Ac₃Si₂S₈I (C2/c), I_S, site 8f at 0.07 0.15 0.54, in the growth that favours it most
functional: r2SCAN+rVV10 with HSE06 band edges
E_form (EF at midgap): 1.00 eV

scandium silver arsenide ScAg₅As (P4/mmm), on the lattice of ScPd5As
functional: HSE
calculated band gap: 0.0 eV